TaN glass (atomic ratio Ta:N = 67:33) by DFT-r2SCAN (remark: a learned potential made the glass; some cells are partly ordered; not converged) => Seebeck coefficient at room temperature -2.9 μV/K
HfCu glass (atomic ratio Hf:Cu = 58:42) by DFT-r2SCAN (remark: a learned potential made the glass; not converged) => Seebeck coefficient at room temperature 3.5 μV/K
ZrCuNiNbTi glass (atomic ratio Zr:Cu:Ni:Nb:Ti = 30:20:20:15:15) by DFT-r2SCAN (remark: a learned potential made the glass; not converged) => Seebeck coefficient at room temperature 2.5 μV/K